Computed values

r²SCAN gives LiReO$_{3}$ (Pnna) a cell volume V of 193.0 Å³, a number of atoms in the cell of 20 and a volume per atom of 9.650 Å³.

EAM (force field) predicts that TiTaMo6 (P4/mmm) has a cell volume V (Z = 1) of 128.3 Å³ and a volume per atom of 16.04 Å³.

r²SCAN predicts that BaIn$_{2}$ (Imma) has a cell volume V of 391.3 Å³ and a number of atoms in the cell of 12.

r²SCAN gives Fr4TcO5 (I4) a cell volume V (20 atoms) of 498.6 Å³.

r2SCAN+rVV10 predicts that KSnH$_{3}$ (R3m) has a cell volume V (hexagonal axes) of 315.2 Å³ and a number of formula units Z of 3.

HSE06 predicts that Ca$_{2}$Cu$_{2}$PAs (P$\bar{6}$m2) has a cell volume V of 116.1 Å³, a number of formula units Z of 1 and a volume per atom of 19.36 Å³.

r2SCAN+D4 predicts that Al$_{2}$CF$_{2}$ (R3m) has a cell volume V (hexagonal axes) of 177.6 Å³ and a number of formula units Z of 3.

PET-OMAD-S (machine-learned potential) gives inverse spinel Zn$_{2}$SnO$_{4}$ (Imma) a cell volume V (28 atoms) of 325.0 Å³.

rVV10 predicts that NbW2S3Te3 (Cm) has a cell volume V (Z = 2) of 423.4 Å³ and a volume per atom of 23.52 Å³.

r2SCAN+D3(BJ) gives SbTeCl (P3m1) a cell volume V (Z = 1) of 93.62 Å³ and a volume per atom of 31.21 Å³.

GGA-PBEsol gives Tl$_{2}$PbSnTe$_{4}$ (C2/m) a cell volume V of 506.3 Å³, a number of atoms in the cell of 16 and a volume per atom of 31.65 Å³.

MACE-MPA-0 (machine-learned potential) gives FeO$_{2}$ (Fd$\bar{3}$m) a cell volume V of 612.6 Å³ and a number of atoms in the cell of 48.

r²SCAN gives ZnO (Pbca) a cell volume V of 197.7 Å³ and a number of formula units Z of 8.

GFN1-xTB (tight binding) predicts that 2H-GaAs has a cell volume V of 96.31 Å³ and a number of formula units Z of 2.

GGA-PBE predicts that thortveitite (Sc$_{2}$Si$_{2}$O$_{7}$) has a cell volume V (22 atoms) of 259.2 Å³ and a volume per atom of 11.78 Å³.

r²SCAN predicts that YCuSe$_{2}$ (P3m1) has a cell volume V (Z = 1) of 92.36 Å³.

r2SCAN+D4 gives sulvanite Cu3NbTe4 (P-43m) a cell volume V (Z = 1) of 207.5 Å³.

OFR2 gives Ti$_{4}$FeAl$_{5}$ (P4/mmm) a cell volume V (10 atoms) of 149.8 Å³.

r2SCAN+rVV10 predicts that ilmenite-type LiAsO3 (R-3) has a cell volume V (hexagonal axes) of 280.5 Å³ and a number of formula units Z of 6.

PBE+U gives Li$_{2}$ZnFeF$_{7}$ (Ima2) a cell volume V (44 atoms) of 560.6 Å³.

HSE06 gives Tl$_{2}$SnS$_{3}$ (C2/m) a cell volume V of 708.2 Å³ and a number of atoms in the cell of 24.

mBEEF predicts that TaAlAg$_{4}$ (F$\bar{4}$3m) has a cell volume V (24 atoms) of 419.8 Å³.

r²SCAN predicts that ZrTaAg$_{8}$ (C2/m) has a cell volume V (20 atoms) of 352.9 Å³.

r²SCAN gives Mn$_{2}$Fe$_{3}$F$_{15}$ (C2/c) a cell volume V of 992.0 Å³ and a number of formula units Z of 4.